Calculated properties

formula, symmetry, functional, remark, result
tetragonal LiNi4FeF12, No. 109, r2SCAN+U, -, max. atomic moment 4.06 Bohr magnetons; magnetisation μ_0M 0.00 T; ferromagnetic stabilization energy relative to the lowest competing magnetic order -27 meV per magnetic atom
hexagonal tungsten triiodide, No. 193, r2SCAN+U+rVV10, -, max. atomic moment 2.21 Bohr magnetons; magnetisation μ_0M 0.00 T; ferromagnetic stabilization energy relative to the lowest competing magnetic order -156 meV per magnetic atom
CuHgMn2O6, C2/m, r2SCAN, -, max. atomic moment 2.45 Bohr magnetons; magnetisation μ_0M 0.40 T
tetragonal chromium dihydride, No. 139, r2SCAN, -, max. atomic moment 2.45 Bohr magnetons; magnetisation μ_0M 0.00 T; magnitude of the spin polarization at the Fermi level 0.0 %; ferromagnetic stabilization energy relative to the lowest competing magnetic order -9.4 meV per magnetic atom
CaNiSi2O6 clinopyroxene, -, r2SCAN, -, max. atomic moment 1.69 Bohr magnetons; magnetisation μ_0M 0.00 T; ferromagnetic stabilization energy relative to the lowest competing magnetic order -3 meV per magnetic atom
tetragonal BaMgMnBi2, No. 129, r2SCAN, -, max. atomic moment 4.30 Bohr magnetons; magnetisation μ_0M 0.00 T; ferromagnetic stabilization energy relative to the lowest competing magnetic order -243 meV per magnetic atom
monoclinic EuCdBr4, No. 10, r2SCAN+rVV10, the magnetic order is undecided, max. atomic moment 6.88 Bohr magnetons; magnetisation μ_0M 0.43 T; magnitude of the spin polarization at the Fermi level 83 %; ferromagnetic stabilization energy relative to the lowest competing magnetic order 0.0 meV per magnetic atom
tetragonal Cs2CoMn2Te4, No. 93, r2SCAN+rVV10, -, max. atomic moment 4.32 Bohr magnetons; magnetisation μ_0M 0.00 T; ferromagnetic stabilization energy relative to the lowest competing magnetic order -257 meV per magnetic atom
tetragonal Ti2AgHg, No. 123, optB86b-vdW, the magnetic order is undecided, max. atomic moment 0.05 Bohr magnetons; magnetisation μ_0M 0.02 T; magnitude of the spin polarization at the Fermi level 3 %; ferromagnetic stabilization energy relative to the lowest competing magnetic order 2 meV per magnetic atom
cubic Sr3Cr2Ir2O12, No. 224, r2SCAN, -, max. atomic moment 2.02 Bohr magnetons; magnetisation μ_0M 0.00 T
orthorhombic CsCrF4, No. 63, r2SCAN+U, -, max. atomic moment 2.37 Bohr magnetons; magnetisation μ_0M 0.31 T; ferromagnetic stabilization energy relative to the lowest competing magnetic order 0.0 meV per magnetic atom
tetragonal lanthanum nickel carbide, No. 109, r2SCAN, -, max. atomic moment 0.33 Bohr magnetons; magnetisation μ_0M 0.11 T; magnitude of the spin polarization at the Fermi level 54 %; ferromagnetic stabilization energy relative to the lowest competing magnetic order 5 meV per magnetic atom